Zr3TaSi2 (P-3m1) was studied in r2SCAN meta-GGA, where its unit cell volume (6 atoms) equals 109.8 Å³. SrPtGe2Si (I4mm) was studied in DFT (PBEsol), where its unit cell volume equals 194.9 Å³, its number of atoms in the cell equals 10 and its volume per atom equals 19.49 Å³. Sn3GeSe4 (Pmc2_1) was studied in r²SCAN+rVV10, where its unit cell volume equals 421.6 Å³ and its number of formula units Z equals 2. YSbBr6 (C2) was studied in r²SCAN+rVV10, where its unit cell volume equals 545.1 Å³ and its number of formula units Z equals 2. MoPtZn (P4mm) was studied in PET-OMAD-S (machine-learned potential), where its unit cell volume (Z = 2) equals 86.91 Å³. SrO (P6_3/mmc) was studied in DFT-LDA, where its unit cell volume (4 atoms) equals 63.78 Å³. Cd5HgS5Se (P3m1) was studied in Stillinger-Weber (force field), where its unit cell volume equals 304.2 Å³, its number of atoms in the cell equals 12 and its volume per atom equals 25.35 Å³. Cu10AlZn3Ga2 (Amm2) was studied in DFT (PBEsol), where its unit cell volume equals 392.7 Å³ and its number of atoms in the cell equals 32.